r2SCAN+rVV10 run on SrIn2O4 (Pnma) finished: maximum acousto-optical figure of merit n⁶p²/(ρv³) for longitudinal sound waves = 1.66 10⁻¹⁵ s³/kg, Brillouin figure (n⁷p²/ρv)_max = 34.4 10⁻⁹ m² s/kg, pressure dependence of the mean index of refraction d⟨n⟩/dP = -2.42 10⁻³ per GPa, max. stress optical coefficient (SOC) = 2.90 per TPa